First-principles data

When Li3YNp2Se6 (C2/m) is calculated with r2SCAN, the N$_v$ at 300 K is 5.9e+19 cm⁻³, the splitting between the top valence band and the next same-spin band is 0.00 eV and the energy separation between the spin-up and spin-down valence-band maxima is 1.54 eV.